[r²SCAN with spin–orbit coupling] Sn2SeS (space group Pmn21) (remark: The undoped crystal's own electrons and holes change the coefficient by 10 μV/K or more up to 10¹⁸ per cm³ at 900 K, and the second set's often at heavier doping and lower temperature too. Those values hang on the gap, and on giving electrons and holes the same relaxation time. r2SCAN usually makes a gap too narrow. HSE06 gives these bands a gap of 1.01 eV): undoped Seebeck coefficient (a, 600 K) = 9 μV/K, undoped Seebeck coefficient (a, 900 K) = 49 μV/K, undoped Seebeck coefficient (b, 600 K) = -873 μV/K, undoped Seebeck coefficient (b, 900 K) = -679 μV/K, undoped Seebeck coefficient (c, 600 K) = -214 μV/K, undoped Seebeck coefficient (c, 900 K) = -177 μV/K
[r²SCAN with spin–orbit coupling] BaSbSe2F (space group P-1) (remark: The undoped crystal's own electrons and holes change the coefficient by 10 μV/K or more up to 10¹⁸ per cm³ at 900 K, and the second set's often at heavier doping and lower temperature too. Those values hang on the gap, and on giving electrons and holes the same relaxation time. r2SCAN usually makes a gap too narrow. HSE06 gives these bands a gap of 1.77 eV): undoped Seebeck coefficient (900 K) = -663 μV/K
[HSE06 with spin–orbit coupling] N1 V1 (space group I4_1md, no. 109): undoped Seebeck coefficient (300 K) = 305 μV/K, undoped Seebeck coefficient (600 K) = 159 μV/K, undoped Seebeck coefficient (900 K) = 111 μV/K
[r²SCAN with spin–orbit coupling] Ba1 Bi2 Ca1 Mg1 (space group Cmc2_1, no. 36) (remark: The undoped crystal's own electrons and holes change the coefficient by 10 μV/K or more up to 10¹⁸ per cm³ at 300 K, up to 10¹⁹ at 600 K and up to 10²⁰ at 900 K, and the second set's often at heavier doping and lower temperature too. Those values, of which some even have their sign reversed, hang on the gap, and on giving electrons and holes the same relaxation time. r2SCAN usually makes a gap too narrow. HSE06 gives these bands a gap of 0.11 eV): undoped Seebeck coefficient (a, 300 K) = -204 μV/K, undoped Seebeck coefficient (a, 600 K) = -170 μV/K, undoped Seebeck coefficient (a, 900 K) = -150 μV/K, undoped Seebeck coefficient (b, 300 K) = 88 μV/K, undoped Seebeck coefficient (b, 600 K) = 67 μV/K, undoped Seebeck coefficient (b, 900 K) = 68 μV/K
[r²SCAN with spin–orbit coupling] Ba1 Ca1 Si1 (space group Pnma, no. 62) (remark: The undoped crystal's own electrons and holes change the coefficient by 10 μV/K or more up to 10¹⁹ per cm³ at 600 K and up to 10²⁰ at 900 K, and the second set's often at heavier doping and lower temperature too. Those values, of which some even have their sign reversed, hang on the gap, and on giving electrons and holes the same relaxation time. r2SCAN usually makes a gap too narrow. HSE06 gives these bands a gap of 0.68 eV): undoped Seebeck coefficient (c, 300 K) = -599 μV/K, undoped Seebeck coefficient (c, 600 K) = -322 μV/K, undoped Seebeck coefficient (c, 900 K) = -236 μV/K
[r²SCAN with spin–orbit coupling] Bi3ScO7 (space group C2221) (remark: The undoped crystal's own electrons and holes change the coefficient by 10 μV/K or more up to 10²⁰ per cm³ at 300 K, up to 10²¹ at 600 K and up to 10²¹ at 900 K, and the second set's often at heavier doping and lower temperature too. Those values, of which some even have their sign reversed, hang on the overlap, and on giving electrons and holes the same relaxation time. r2SCAN can close a real gap. HSE06 gives these bands a gap of 0.12 eV): undoped Seebeck coefficient (a, 300 K) = -109 μV/K, undoped Seebeck coefficient (a, 600 K) = -86 μV/K, undoped Seebeck coefficient (a, 900 K) = -62 μV/K, undoped Seebeck coefficient (b, 300 K) = 6 μV/K, undoped Seebeck coefficient (b, 600 K) = 34 μV/K, undoped Seebeck coefficient (b, 900 K) = 30 μV/K
[r²SCAN with spin–orbit coupling] Ge2 Ir1 Y1 (space group Immm, no. 71) (remark: The undoped crystal's own electrons and holes change the coefficient by 10 μV/K or more up to 10²¹ per cm³ at 300 K, up to 10²¹ at 600 K and up to 10²¹ at 900 K, and the second set's often at heavier doping and lower temperature too. Those values, of which some even have their sign reversed, hang on the overlap, and on giving electrons and holes the same relaxation time. HSE06 gives these bands no gap): undoped Seebeck coefficient (a, 300 K) = -1 μV/K, undoped Seebeck coefficient (a, 600 K) = -2 μV/K, undoped Seebeck coefficient (a, 900 K) = -2 μV/K, undoped Seebeck coefficient (b, 300 K) = -12 μV/K, undoped Seebeck coefficient (b, 600 K) = -34 μV/K, undoped Seebeck coefficient (b, 900 K) = -42 μV/K
[r²SCAN with spin–orbit coupling] Bi2 O1 Se2 (space group P4/nmm, no. 129) (remark: The undoped crystal's own electrons and holes change the coefficient by 10 μV/K or more up to 10¹⁹ per cm³ at 600 K and up to 10²⁰ at 900 K, and the second set's often at heavier doping and lower temperature too. Those values, of which some even have their sign reversed, hang on the gap, and on giving electrons and holes the same relaxation time. r2SCAN usually makes a gap too narrow. HSE06 gives these bands a gap of 0.48 eV): undoped Seebeck coefficient (300 K) = -191 μV/K, undoped Seebeck coefficient (600 K) = -118 μV/K, undoped Seebeck coefficient (900 K) = -89 μV/K
[r²SCAN with spin–orbit coupling] As1 Ba1 Se2 (space group C2, no. 5): undoped Seebeck coefficient (900 K) = -464 μV/K
[r²SCAN with spin–orbit coupling] Cu1 Mg1 P2 Y1 (space group P3m1, no. 156) (remark: The undoped crystal's own electrons and holes change the coefficient by 10 μV/K or more up to 10¹⁹ per cm³ at 600 K and up to 10¹⁹ at 900 K, and the second set's often at heavier doping and lower temperature too. Those values hang on the gap, and on giving electrons and holes the same relaxation time. r2SCAN usually makes a gap too narrow. HSE06 gives these bands a gap of 0.77 eV): undoped Seebeck coefficient (300 K) = 90 μV/K, undoped Seebeck coefficient (600 K) = 47 μV/K, undoped Seebeck coefficient (900 K) = 24 μV/K
[HSE06 with spin–orbit coupling] Sb2 Te5 (space group C2/m, no. 12): undoped Seebeck coefficient (best conducting, 300 K) = -323 μV/K, undoped Seebeck coefficient (best conducting, 600 K) = -194 μV/K, undoped Seebeck coefficient (best conducting, 900 K) = -136 μV/K, undoped Seebeck coefficient (second, 600 K) = -96 μV/K, undoped Seebeck coefficient (second, 900 K) = -79 μV/K
[HSE06 with spin–orbit coupling] O1 Si1 Sr3 (space group Pnma, no. 62): undoped Seebeck coefficient (600 K) = -3 μV/K, undoped Seebeck coefficient (900 K) = -4 μV/K
[HSE06 with spin–orbit coupling] In5 Sb3 Sn1 Te1 (space group P1, no. 1): undoped Seebeck coefficient (third, 300 K) = -181 μV/K, undoped Seebeck coefficient (third, 600 K) = -108 μV/K, undoped Seebeck coefficient (third, 900 K) = -88 μV/K
[r²SCAN with spin–orbit coupling] wurtzite InAs (remark: The undoped crystal's own electrons and holes change the coefficient by 10 μV/K or more up to 10¹⁸ per cm³ at 300 K, up to 10¹⁹ at 600 K and up to 10¹⁹ at 900 K, and the second set's often at heavier doping and lower temperature too. Those values, of which some even have their sign reversed, hang on the gap, and on giving electrons and holes the same relaxation time. r2SCAN usually makes a gap too narrow. HSE06 gives these bands a gap of 0.36 eV): undoped Seebeck coefficient (300 K) = -173 μV/K, undoped Seebeck coefficient (600 K) = -120 μV/K, undoped Seebeck coefficient (900 K) = -104 μV/K
[r²SCAN with spin–orbit coupling] La1 P1 Pd1 (space group P6_3/mmc, no. 194) (remark: The undoped crystal's own electrons and holes change the coefficient by 10 μV/K or more up to 10²⁰ per cm³ at 300 K, up to 10²¹ at 600 K and up to 10²¹ at 900 K, and the second set's often at heavier doping and lower temperature too. Those values, of which some even have their sign reversed, hang on the overlap, and on giving electrons and holes the same relaxation time. r2SCAN can close a real gap. HSE06 gives these bands no gap): undoped Seebeck coefficient (300 K) = -4 μV/K
[r²SCAN with spin–orbit coupling] Cu2 Se3 Sn1 Te1 Zn1 (space group Cm, no. 8) (remark: The undoped crystal's own electrons and holes change the coefficient by 10 μV/K or more up to 10¹⁹ per cm³ at 300 K, up to 10²⁰ at 600 K and up to 10²⁰ at 900 K, and the second set's often at heavier doping and lower temperature too. Those values, of which some even have their sign reversed, hang on the overlap, and on giving electrons and holes the same relaxation time. r2SCAN can close a real gap. HSE06 gives these bands a gap of 0.48 eV): undoped Seebeck coefficient (third, 300 K) = -87 μV/K, undoped Seebeck coefficient (third, 600 K) = -80 μV/K, undoped Seebeck coefficient (third, 900 K) = -46 μV/K
[HSE06 with spin–orbit coupling] F3 In1 Zn1 (space group Cmcm, no. 63): undoped Seebeck coefficient (a, 600 K) = 9 μV/K, undoped Seebeck coefficient (a, 900 K) = -13 μV/K, undoped Seebeck coefficient (b, 600 K) = 30 μV/K, undoped Seebeck coefficient (b, 900 K) = 31 μV/K, undoped Seebeck coefficient (c, 600 K) = -27 μV/K, undoped Seebeck coefficient (c, 900 K) = -20 μV/K
[r²SCAN with spin–orbit coupling] P1 Pt1 Sc1 (space group Pnma, no. 62) (remark: The undoped crystal's own electrons and holes change the coefficient by 10 μV/K or more up to 10²⁰ per cm³ at 300 K, up to 10²¹ at 600 K and up to 10²¹ at 900 K, and the second set's often at heavier doping and lower temperature too. Those values, of which some even have their sign reversed, hang on the overlap, and on giving electrons and holes the same relaxation time. r2SCAN can close a real gap. HSE06 gives these bands no gap): undoped Seebeck coefficient (a, 300 K) = -15 μV/K, undoped Seebeck coefficient (a, 600 K) = -28 μV/K, undoped Seebeck coefficient (a, 900 K) = -29 μV/K, undoped Seebeck coefficient (b, 300 K) = -2 μV/K, undoped Seebeck coefficient (b, 600 K) = -8 μV/K, undoped Seebeck coefficient (b, 900 K) = -14 μV/K
[HSE06 with spin–orbit coupling] Ba5 F2 N4 Zr1 (space group Amm2, no. 38): undoped Seebeck coefficient (900 K) = -434 μV/K
[HSE06 with spin–orbit coupling] InGaAsP (space group R3m): undoped Seebeck coefficient (300 K) = -527 μV/K, undoped Seebeck coefficient (600 K) = -310 μV/K, undoped Seebeck coefficient (900 K) = -215 μV/K
[HSE06 with spin–orbit coupling] Sr3In4Pb (space group Cmcm): undoped Seebeck coefficient (a, 300 K) = 9 μV/K, undoped Seebeck coefficient (a, 600 K) = 14 μV/K, undoped Seebeck coefficient (a, 900 K) = 14 μV/K, undoped Seebeck coefficient (b, 300 K) = 3 μV/K, undoped Seebeck coefficient (b, 600 K) = 3 μV/K, undoped Seebeck coefficient (b, 900 K) = 1 μV/K
[HSE06 with spin–orbit coupling] Hg1 P2 (space group R3m, no. 160): undoped Seebeck coefficient (a, 600 K) = -331 μV/K, undoped Seebeck coefficient (a, 900 K) = -194 μV/K, undoped Seebeck coefficient (c, 600 K) = -567 μV/K, undoped Seebeck coefficient (c, 900 K) = -397 μV/K
[r²SCAN with spin–orbit coupling] Mg1 Tl1 Y1 (space group P-62m, no. 189) (remark: The undoped crystal's own electrons and holes change the coefficient by 10 μV/K or more up to 10²⁰ per cm³ at 300 K, up to 10²⁰ at 600 K and up to 10²¹ at 900 K, and the second set's often at heavier doping and lower temperature too. Those values, of which some even have their sign reversed, hang on the overlap, and on giving electrons and holes the same relaxation time. r2SCAN can close a real gap. HSE06 gives these bands no gap): undoped Seebeck coefficient (300 K) = -27 μV/K, undoped Seebeck coefficient (600 K) = -35 μV/K, undoped Seebeck coefficient (900 K) = -26 μV/K
[HSE06 with spin–orbit coupling] N2 S1 Te2 Y4 (space group C2/m, no. 12): undoped Seebeck coefficient (900 K) = 121 μV/K